DFT results

Within r2SCAN meta-GGA, ScMg₆Ti₂C (space group P3̄m1) (remark: the magnetic order is undecided) is found to have a net moment of 0.00 μB/formula unit.
Within r2SCAN meta-GGA, CaAgF₄ (space group I4₁/a) is found to have a net moment of 0.00 μB/formula unit.
Cs2LiCrCl6 (space group P-3m1) was studied in r²SCAN+rVV10, where its net moment equals 0.00 μB/formula unit.
Within r2SCAN meta-GGA, Mg₆PtCd₂ (space group P6̄2m) is found to have a net moment of 0.00 μB/formula unit.
Within r2SCAN meta-GGA, Sr₄AlTaO₈ (space group Cmmm) is found to have a net moment of 0.00 μB/formula unit.
Within r2SCAN meta-GGA, CaAl₄S₇ (space group Pmn2₁) is found to have a net moment of 0.00 μB/formula unit.
Within r²SCAN+rVV10, Th₂Te (space group I4/mmm) is found to have a net moment of 0.00 μB/formula unit.
Fe₈AlGe₂Si₈ (space group P4/mmm) was studied in r2SCAN meta-GGA, where its net moment equals 0.00 μB/formula unit.
Within OFR2, MnNi₂ (space group Fd3̄m) (remark: not the ground state) is found to have a net moment of 5.02 μB/formula unit.
Ga₅O₇(OH) (space group P6₃mc) was studied in r2SCAN meta-GGA, where its net moment equals 0.00 μB/formula unit.
Within r2SCAN meta-GGA, Ba₃MnO₅ (space group I4/mcm) is found to have a net moment of 0.00 μB/formula unit.
Within r2SCAN meta-GGA, HfMoP (space group P6̄2m) is found to have a net moment of 0.00 μB/formula unit.
NiCoAsO₆ (space group P3̄1c) was studied in r²SCAN+U, where its net moment equals 4.00 μB/formula unit.
FePd₃ (space group P4/mmm) was studied in DFT (PBEsol), where its net moment equals 0.00 μB/formula unit.
caesium hexafluorocobaltate(IV) (space group Fm3̄m) was studied in r²SCAN+U, where its net moment equals 1.00 μB/formula unit.
CsGaP₂ (space group P2₁/c) was studied in r2SCAN meta-GGA, where its net moment equals 0.00 μB/formula unit.